At the DFT (r2SCAN) level, Fe3Co2B3 in I-42m shows a cell volume (Z = 4) of 281.0 Å³.

According to PET-OMAD-S (machine-learned potential), VNbC2 in Fd-3m has a cell volume of 633.4 Å³ and a number of formula units Z of 16.

At the PET-MAD-S 1.6 (machine-learned potential) level, MoWGeSi₃ in P4mm, no. 99 shows a cell volume of 164.8 Å³ and a number of atoms in the cell of 12.

According to DFT (r2SCAN), SnNiSc in P6̄2m, no. 189 has a cell volume of 157.9 Å³, a number of atoms in the cell of 9 and a volume per atom of 17.54 Å³.

According to DFT (PBEsol), Sn4Te3Se in C2 has a cell volume of 479.5 Å³, a number of formula units Z of 2 and a volume per atom of 29.97 Å³.

According to r2SCAN+SOC, AgAl₅ in Pmma, no. 51 has a cell volume of 196.7 Å³, a number of formula units Z of 2 and a volume per atom of 16.39 Å³.

According to hybrid DFT (HSE06), MnFeO4 in Imma has a cell volume of 253.9 Å³, a number of formula units Z of 4 and a volume per atom of 10.58 Å³.

At the DFT (PBEsol) level, Zn₆S₃TeSe₂ in C2, no. 5 shows a cell volume of 517.8 Å³ and a number of atoms in the cell of 24.

According to r2SCAN+rVV10, In₂MgSe₂I₂ in R3̄m, no. 166 has a cell volume (hexagonal axes) of 662.8 Å³ and a number of formula units Z of 3.

According to DFT (PBEsol), CuW₂Ta₂ in I4/mmm, no. 139 has a cell volume (10 atoms) of 156.7 Å³ and a volume per atom of 15.67 Å³.

At the r2SCAN+rVV10 level, Ba2Zn2Sb3As in I4mm shows a cell volume of 453.4 Å³ and a number of formula units Z of 2.

At the HISS level, Pt₂YSi₂ in I4/mmm, no. 139 shows a cell volume (10 atoms) of 168.9 Å³.